DFT results

Q: What does r2SCAN give for ZrCuGe (Pnma)?
A: The energy of the highest-frequency phonon mode is 33 meV.

Task: estimate the r²SCAN, harmonic result for sodium azide (I4/mcm).
Answer: min ω_opt(Γ) (r2SCAN, < 0 if imaginary) 126 cm⁻¹, r2SCAN maximum zone-center phonon frequency without the nonanalytic correction 2128 cm⁻¹, min. cell-doubling phonon freq. (r2SCAN, imaginary as negative) 85 cm⁻¹, largest imaginary phonon frequency (r2SCAN, given as negative, 0 if none) 0 cm⁻¹, max. phonon freq. (r2SCAN) 2196 cm⁻¹ and mean vibrational frequency from the r²SCAN functional 516 cm⁻¹